With r2SCAN+D3(BJ), we obtain for cubic perovskite KZnF3 (space group Pm-3m) a unit cell volume of 65.49 Å³ and a number of formula units Z of 1.

Calculations on tetragonal PtS with rev-vdW-DF2 yield a volume of the conventional unit cell (4 atoms) of 75.37 Å³.